Formula	Symmetry	Functional	Remark	Result
MgBe2P2	P-3m1	r²SCAN + spin-orbit coupling	The undoped crystal's own electrons and holes change the coefficient by 10 μV/K or more up to 10¹⁸ per cm³ at 900 K, and the second set's often at heavier doping and lower temperature too. Those values hang on the gap, and on giving electrons and holes the same relaxation time. r2SCAN usually makes a gap too narrow. HSE06 gives these bands a gap of 1.26 eV	a-axis electrical conductivity per relaxation time σ/τ of the undoped material at 600 K 0.00020 ×10¹⁸ per Ω m s; a-axis electrical conductivity per relaxation time σ/τ of the undoped material at 900 K 0.012 ×10¹⁸ per Ω m s; intrinsic σ/τ along c at 600 K 0.00021 ×10¹⁸ per Ω m s; intrinsic σ/τ along c at 900 K 0.012 ×10¹⁸ per Ω m s
orthorhombic Ba$_{2}$In$_{2}$O$_{5}$	-	r²SCAN + spin-orbit coupling	-	a-axis electrical conductivity per relaxation time σ/τ of the undoped material at 900 K 0.00075 ×10¹⁸ per Ω m s; conductivity-to-relaxation-time ratio (undoped, b direction, 900 K) 0.00096 ×10¹⁸ per Ω m s; intrinsic σ/τ along c at 900 K 0.0011 ×10¹⁸ per Ω m s
AgF	P63/mmc	r²SCAN + spin-orbit coupling	The undoped crystal's own electrons and holes change the coefficient by 10 μV/K or more up to 10¹⁹ per cm³ at 300 K, up to 10²⁰ at 600 K and up to 10²¹ at 900 K, and the second set's often at heavier doping and lower temperature too. Those values, of which some even have their sign reversed, hang on the gap, and on giving electrons and holes the same relaxation time. r2SCAN usually makes a gap too narrow. HSE06 gives these bands a gap of 1.43 eV	a-axis electrical conductivity per relaxation time σ/τ of the undoped material at 300 K 0.20 ×10¹⁸ per Ω m s; a-axis electrical conductivity per relaxation time σ/τ of the undoped material at 600 K 2.1 ×10¹⁸ per Ω m s; a-axis electrical conductivity per relaxation time σ/τ of the undoped material at 900 K 5.5 ×10¹⁸ per Ω m s; intrinsic σ/τ along c at 300 K 0.26 ×10¹⁸ per Ω m s; intrinsic σ/τ along c at 600 K 2.7 ×10¹⁸ per Ω m s; intrinsic σ/τ along c at 900 K 7.0 ×10¹⁸ per Ω m s
Se$_{3}$Y$_{2}$	No. 12	HSE06 + spin-orbit coupling	-	intrinsic σ/τ at 900 K 7.1e-05 ×10¹⁸ per Ω m s
CdHg$_{4}$S$_{5}$	No. 156	r²SCAN + spin-orbit coupling	The undoped crystal's own electrons and holes change the coefficient by 10 μV/K or more up to 10¹⁹ per cm³ at 300 K, up to 10²⁰ at 600 K and up to 10²⁰ at 900 K, and the second set's often at heavier doping and lower temperature too. Those values, of which some even have their sign reversed, hang on the gap, and on giving electrons and holes the same relaxation time. r2SCAN usually makes a gap too narrow	intrinsic σ/τ at 300 K 0.23 ×10¹⁸ per Ω m s; intrinsic σ/τ at 600 K 0.90 ×10¹⁸ per Ω m s; intrinsic σ/τ at 900 K 1.8 ×10¹⁸ per Ω m s
rock-salt LaP	Fm-3m	r²SCAN + spin-orbit coupling	The undoped crystal's own electrons and holes change the coefficient by 10 μV/K or more up to 10¹⁹ per cm³ at 300 K, up to 10²⁰ at 600 K and up to 10²⁰ at 900 K, and the second set's often at heavier doping and lower temperature too. Those values, of which some even have their sign reversed, hang on the gap, and on giving electrons and holes the same relaxation time. r2SCAN usually makes a gap too narrow. HSE06 gives these bands a gap of 0.07 eV	intrinsic σ/τ at 300 K 0.97 ×10¹⁸ per Ω m s; intrinsic σ/τ at 600 K 4.3 ×10¹⁸ per Ω m s; intrinsic σ/τ at 900 K 9.7 ×10¹⁸ per Ω m s
CuNb$_{13}$O$_{33}$	No. 12	r²SCAN + spin-orbit coupling	The undoped crystal's own electrons and holes change the coefficient by 10 μV/K or more up to 10¹⁹ per cm³ at 900 K, and the second set's often at heavier doping and lower temperature too. Those values, of which some even have their sign reversed, hang on the gap, and on giving electrons and holes the same relaxation time. r2SCAN usually makes a gap too narrow. HSE06 gives these bands a gap of 1.95 eV; The holes are so heavy that they may hop rather than move in bands, which the calculation assumes	σ/τ in the direction of maximum conductivity at zero doping and T = 600 K 0.0011 ×10¹⁸ per Ω m s; σ/τ in the direction of maximum conductivity at zero doping and T = 900 K 0.037 ×10¹⁸ per Ω m s; undoped conductivity-to-relaxation-time ratio in the second most conductive principal direction at 600 K 0.00031 ×10¹⁸ per Ω m s; undoped conductivity-to-relaxation-time ratio in the second most conductive principal direction at 900 K 0.0077 ×10¹⁸ per Ω m s; undoped conductivity-to-relaxation-time ratio in the third most conductive principal direction at 600 K 3.5e-06 ×10¹⁸ per Ω m s; undoped conductivity-to-relaxation-time ratio in the third most conductive principal direction at 900 K 0.00040 ×10¹⁸ per Ω m s
Ag$_{2}$BiScSe$_{4}$	No. 10	HSE06 + spin-orbit coupling	-	intrinsic σ/τ at 600 K 0.0037 ×10¹⁸ per Ω m s; intrinsic σ/τ at 900 K 0.088 ×10¹⁸ per Ω m s
SrAl2Ge2	P-3m1	HSE06 + spin-orbit coupling	-	intrinsic σ/τ at 300 K 5.8 ×10¹⁸ per Ω m s; intrinsic σ/τ at 600 K 9.9 ×10¹⁸ per Ω m s; intrinsic σ/τ at 900 K 15 ×10¹⁸ per Ω m s
stannite-type Cu$_{2}$GeS$_{4}$Zn	-	r²SCAN + spin-orbit coupling	The undoped crystal's own electrons and holes change the coefficient by 10 μV/K or more up to 10¹⁹ per cm³ at 900 K, and the second set's often at heavier doping and lower temperature too. Those values hang on the gap, and on giving electrons and holes the same relaxation time. r2SCAN usually makes a gap too narrow. HSE06 gives these bands a gap of 1.64 eV	intrinsic σ/τ at 600 K 0.0028 ×10¹⁸ per Ω m s; intrinsic σ/τ at 900 K 0.066 ×10¹⁸ per Ω m s
Bi$_{3}$S$_{3}$Se	No. 11	r²SCAN + spin-orbit coupling	The undoped crystal's own electrons and holes change the coefficient by 10 μV/K or more up to 10²¹ per cm³ at 300 K, up to 10²¹ at 600 K and up to 10²¹ at 900 K, and the second set's often at heavier doping and lower temperature too. Those values, of which some even have their sign reversed, hang on the overlap, and on giving electrons and holes the same relaxation time. r2SCAN can close a real gap. HSE06 gives these bands no gap	σ/τ in the direction of maximum conductivity at zero doping and T = 300 K 370 ×10¹⁸ per Ω m s; σ/τ in the direction of maximum conductivity at zero doping and T = 600 K 360 ×10¹⁸ per Ω m s; σ/τ in the direction of maximum conductivity at zero doping and T = 900 K 350 ×10¹⁸ per Ω m s; undoped conductivity-to-relaxation-time ratio in the second most conductive principal direction at 300 K 230 ×10¹⁸ per Ω m s; undoped conductivity-to-relaxation-time ratio in the second most conductive principal direction at 600 K 230 ×10¹⁸ per Ω m s; undoped conductivity-to-relaxation-time ratio in the second most conductive principal direction at 900 K 220 ×10¹⁸ per Ω m s
β-I$_{2}$Zr	-	r²SCAN + spin-orbit coupling	The undoped crystal's own electrons and holes change the coefficient by 10 μV/K or more up to 10¹⁸ per cm³ at 300 K, up to 10²⁰ at 600 K and up to 10²⁰ at 900 K, and the second set's often at heavier doping and lower temperature too. Those values, of which some even have their sign reversed, hang on the gap, and on giving electrons and holes the same relaxation time. r2SCAN usually makes a gap too narrow. HSE06 gives these bands a gap of 0.65 eV	intrinsic σ/τ along c at 300 K 0.0097 ×10¹⁸ per Ω m s; intrinsic σ/τ along c at 600 K 0.38 ×10¹⁸ per Ω m s; intrinsic σ/τ along c at 900 K 1.3 ×10¹⁸ per Ω m s
Ba$_{3}$F$_{3}$N	No. 11	r²SCAN + spin-orbit coupling	The undoped crystal's own electrons and holes change the coefficient by 10 μV/K or more up to 10¹⁸ per cm³ at 900 K, and the second set's often at heavier doping and lower temperature too. Those values hang on the gap, and on giving electrons and holes the same relaxation time. r2SCAN usually makes a gap too narrow. HSE06 gives these bands a gap of 2.27 eV	σ/τ in the direction of maximum conductivity at zero doping and T = 900 K 0.0017 ×10¹⁸ per Ω m s; undoped conductivity-to-relaxation-time ratio in the second most conductive principal direction at 900 K 0.0017 ×10¹⁸ per Ω m s; undoped conductivity-to-relaxation-time ratio in the third most conductive principal direction at 900 K 0.00019 ×10¹⁸ per Ω m s
tetragonal CuGa$_{2}$AsS$_{2}$	I$\bar{4}$m2, No. 119	r²SCAN + spin-orbit coupling	The undoped crystal's own electrons and holes change the coefficient by 10 μV/K or more up to 10¹⁹ per cm³ at 600 K and up to 10¹⁹ at 900 K, and the second set's often at heavier doping and lower temperature too. Those values, of which some even have their sign reversed, hang on the gap, and on giving electrons and holes the same relaxation time. r2SCAN usually makes a gap too narrow. HSE06 gives these bands a gap of 1.14 eV	intrinsic σ/τ at 300 K 0.00080 ×10¹⁸ per Ω m s; intrinsic σ/τ at 600 K 0.10 ×10¹⁸ per Ω m s; intrinsic σ/τ at 900 K 0.64 ×10¹⁸ per Ω m s
Y3BiO6	Cmc21	r²SCAN + spin-orbit coupling	-	a-axis electrical conductivity per relaxation time σ/τ of the undoped material at 900 K 8.3e-05 ×10¹⁸ per Ω m s; conductivity-to-relaxation-time ratio (undoped, b direction, 900 K) 7.2e-05 ×10¹⁸ per Ω m s; intrinsic σ/τ along c at 900 K 8.2e-05 ×10¹⁸ per Ω m s
Mo$_{3}$S$_{2}$Se$_{2}$Te$_{2}$	No. 156	HSE06 + spin-orbit coupling	-	intrinsic σ/τ at 300 K 18 ×10¹⁸ per Ω m s; intrinsic σ/τ at 600 K 19 ×10¹⁸ per Ω m s; intrinsic σ/τ at 900 K 20 ×10¹⁸ per Ω m s
As$_{2}$Ga$_{2}$Sr	No. 10	HSE06 + spin-orbit coupling	-	intrinsic σ/τ at 600 K 0.00090 ×10¹⁸ per Ω m s; intrinsic σ/τ at 900 K 0.025 ×10¹⁸ per Ω m s
SeTe$_{2}$	No. 186	r²SCAN + spin-orbit coupling	The undoped crystal's own electrons and holes change the coefficient by 10 μV/K or more up to 10¹⁹ per cm³ at 600 K and up to 10²⁰ at 900 K, and the second set's often at heavier doping and lower temperature too. Those values, of which some even have their sign reversed, hang on the gap, and on giving electrons and holes the same relaxation time. r2SCAN usually makes a gap too narrow. HSE06 gives these bands a gap of 0.41 eV	a-axis electrical conductivity per relaxation time σ/τ of the undoped material at 300 K 0.0070 ×10¹⁸ per Ω m s; a-axis electrical conductivity per relaxation time σ/τ of the undoped material at 600 K 0.44 ×10¹⁸ per Ω m s; a-axis electrical conductivity per relaxation time σ/τ of the undoped material at 900 K 2.2 ×10¹⁸ per Ω m s; intrinsic σ/τ along c at 300 K 0.0043 ×10¹⁸ per Ω m s; intrinsic σ/τ along c at 600 K 0.23 ×10¹⁸ per Ω m s; intrinsic σ/τ along c at 900 K 1.2 ×10¹⁸ per Ω m s
TiP-type AsHf	-	HSE06 + spin-orbit coupling	-	intrinsic σ/τ at 300 K 140 ×10¹⁸ per Ω m s; intrinsic σ/τ at 600 K 150 ×10¹⁸ per Ω m s; intrinsic σ/τ at 900 K 160 ×10¹⁸ per Ω m s
O$_{2}$Pb	No. 12	r²SCAN + spin-orbit coupling	The undoped crystal's own electrons and holes change the coefficient by 10 μV/K or more up to 10¹⁹ per cm³ at 300 K, up to 10²⁰ at 600 K and up to 10²¹ at 900 K, and the second set's often at heavier doping and lower temperature too. Those values, of which some even have their sign reversed, hang on the gap, and on giving electrons and holes the same relaxation time. r2SCAN usually makes a gap too narrow. HSE06 gives these bands a gap of 0.77 eV	intrinsic σ/τ at 300 K 0.37 ×10¹⁸ per Ω m s; intrinsic σ/τ at 600 K 2.4 ×10¹⁸ per Ω m s; intrinsic σ/τ at 900 K 5.6 ×10¹⁸ per Ω m s
Cu2TeSe3	Cc	r²SCAN + spin-orbit coupling	The undoped crystal's own electrons and holes change the coefficient by 10 μV/K or more up to 10¹⁹ per cm³ at 600 K and up to 10²⁰ at 900 K, and the second set's often at heavier doping and lower temperature too. Those values hang on the gap, and on giving electrons and holes the same relaxation time. r2SCAN usually makes a gap too narrow. HSE06 gives these bands a gap of 0.97 eV	σ/τ in the direction of maximum conductivity at zero doping and T = 300 K 0.00063 ×10¹⁸ per Ω m s; σ/τ in the direction of maximum conductivity at zero doping and T = 600 K 0.13 ×10¹⁸ per Ω m s; σ/τ in the direction of maximum conductivity at zero doping and T = 900 K 1.0 ×10¹⁸ per Ω m s; undoped conductivity-to-relaxation-time ratio in the second most conductive principal direction at 300 K 0.00051 ×10¹⁸ per Ω m s; undoped conductivity-to-relaxation-time ratio in the second most conductive principal direction at 600 K 0.099 ×10¹⁸ per Ω m s; undoped conductivity-to-relaxation-time ratio in the second most conductive principal direction at 900 K 0.75 ×10¹⁸ per Ω m s
In$_{3}$LaTe$_{6}$Y$_{2}$	No. 12	r²SCAN + spin-orbit coupling	The undoped crystal's own electrons and holes change the coefficient by 10 μV/K or more up to 10¹⁸ per cm³ at 300 K, up to 10¹⁹ at 600 K and up to 10¹⁹ at 900 K, and the second set's often at heavier doping and lower temperature too. Those values hang on the gap, and on giving electrons and holes the same relaxation time. r2SCAN usually makes a gap too narrow. HSE06 gives these bands a gap of 0.28 eV	intrinsic σ/τ at 300 K 0.079 ×10¹⁸ per Ω m s; intrinsic σ/τ at 600 K 1.0 ×10¹⁸ per Ω m s; intrinsic σ/τ at 900 K 2.9 ×10¹⁸ per Ω m s
stannite Cu$_{2}$S$_{4}$SiZn	-	r²SCAN + spin-orbit coupling	-	a-axis electrical conductivity per relaxation time σ/τ of the undoped material at 900 K 0.00030 ×10¹⁸ per Ω m s; intrinsic σ/τ along c at 900 K 0.00022 ×10¹⁸ per Ω m s
AgK$_{2}$Sb	No. 63	HSE06 + spin-orbit coupling	-	intrinsic σ/τ at 900 K 0.00031 ×10¹⁸ per Ω m s